First-principles data

When monoclinic O8PtSSe (No. 8) (+1.6% biaxial strain in the (010) plane) is calculated with rVV10 (remark: without LO-TO splitting), the highest phonon wavenumber at q = 0 (without LO–TO splitting) is 1247 1/cm.
We ran r2SCAN+rVV10 on Y5Te7 (C2/m) and found that its average QTAIM charge of Y is 1.82 e and its average QTAIM charge of Te is -1.30 e.
When orthorhombic Ga3PSe3 (No. 31) is calculated with DFT (r2SCAN), the average LO phonon energy is 28 meV.
When monoclinic Ag2Ca8Sn (No. 12) is calculated with DFT (r2SCAN), the L* (CIELAB colour) is 80, the a* coordinate in CIELAB color space is 3, the b* (CIELAB color) is 4 and the metric chroma C*ab is 5.
When orthorhombic B4NiTi (No. 65) is calculated with DFT (PBEsol), the theoretical density is 5.137 g/cc, the mean NN distance is 1.861 Å, the unit-cell parameter a is 7.032 Å, the lattice constant b is 8.944 Å, the lattice parameter c is 3.080 Å and the average nearest-neighbor distance at the 14-coordinate Ti site is 2.494 Å.
When filled skutterudite As12NdOs4 is calculated with DFT (r2SCAN), the shortest Os–As bond length is 2.46 Å and the shortest Nd–As bond length is 3.24 Å.
When orthorhombic Ni5Pt (No. 38) is calculated with DFT (r2SCAN), the V/N is 11.6 A^3/atom.
When trigonal Cs3F9NpRb2 (No. 164) is calculated with r2SCAN shifted to the HSE06 gap, the energy at which direct absorption first reaches 1 per micrometre is 6.24 eV, the calculated offset of the absorption onset above the band gap is 2.04 eV, the energy at which direct absorption first reaches 10 per micrometre is 8.16 eV, the direct-transition absorption coefficient α(589 nm) is 0.00 per μm and the ideal solar conversion efficiency of a 0.5 micron thick PV cell without phonon-assisted absorption is 0.0 %.